Computed values

Crystal; Symmetry; Method; Result
Ti3NbGe2; #25; DFT-r2SCAN; "cell volume (18 atoms) 294.1 Å³; volume per atom 16.34 Å³"
Pd4AlSi; #26; DFT-r2SCAN; "unit-cell volume 171.6 Å³; number of atoms in the cell 12"
MgZnSe2; #160; DFT-r2SCAN; "volume of the conventional unit cell (hexagonal axes) 293.3 Å³; number of formula units Z 3"
NaRh2Zn3; #191; DFT-r2SCAN; "unit-cell volume 98.58 Å³; number of formula units Z 1"
Ti2NbAu2B4; #11; DFT-r2SCAN; volume of the unit cell (18 atoms) 211.5 Å³
WCuRu3; Cm; DFT-r2SCAN; "unit cell volume 137.4 Å³; number of formula units Z 2"
La4SbSe2S; #69; DFT-r2SCAN; "unit cell volume 1886 Å³; number of formula units Z 8"
LiCo2O3; #71; DFT-r2SCAN; cell volume V (12 atoms) 105.2 Å³